{"compound": "w-indium mononitride", "system": "at 6 GPa", "method": "PBEsol", "change in volume [%]": -3.963}